Calculated properties

With r2SCAN+rVV10, we obtain for Ca3N (P63/mcm) a luminous transmittance T_lum for a 10 nm thin film of 83 %, a spectral extent of optical hyperbolicity of 0.00 eV and an average imaginary part of the interband relative permittivity (800–2500 nm) of 12. Calculations on hexagonal Sc3Mg3PtAu2 intermetallic (P-62m) with DFT (r2SCAN) yield a luminous transmittance T_lum for a 10 nm thin film of 34 %, a spectral extent of optical hyperbolicity of 0.00 eV and an average imaginary part of the interband relative permittivity (800–2500 nm) of 38. Calculations on orthorhombic BiP2O6 (Cmcm) with DFT (r2SCAN) yield a luminous transmittance T_lum for a 10 nm thin film of 98 %, a spectral extent of optical hyperbolicity of 1.22 eV and an average imaginary part of the interband relative permittivity (800–2500 nm) of 0.01. Calculations on hexagonal SrAgGa intermetallic (P63/mmc) with DFT (r2SCAN) yield a luminous transmittance T_lum for a 10 nm thin film of 51 %, a spectral extent of optical hyperbolicity of 0.00 eV and an average imaginary part of the interband relative permittivity (800–2500 nm) of 21. Calculations on tetragonal Ba2BiO4 (barium bismuth oxide) (I4/mmm) with DFT (r2SCAN) yield a luminous transmittance T_lum for a 10 nm thin film of 95 %, a spectral extent of optical hyperbolicity of 1.25 eV and an average imaginary part of the interband relative permittivity (800–2500 nm) of 0.00. With DFT (r2SCAN), we obtain for YbMgAu (Pnma) a luminous transmittance T_lum for a 10 nm thin film of 26 %, a spectral extent of optical hyperbolicity of 0.00 eV and an average imaginary part of the interband relative permittivity (800–2500 nm) of 50. Calculations on BaCu2Ga (P63/mmc) with DFT (r2SCAN) yield a luminous transmittance T_lum for a 10 nm thin film of 44 %, a spectral extent of optical hyperbolicity of 0.00 eV and an average imaginary part of the interband relative permittivity (800–2500 nm) of 19. Calculations on LaYPTe (R3m) with r2SCAN+rVV10 yield a luminous transmittance T_lum for a 10 nm thin film of 55 %, a spectral extent of optical hyperbolicity of 0.58 eV and an average imaginary part of the interband relative permittivity (800–2500 nm) of 3.4.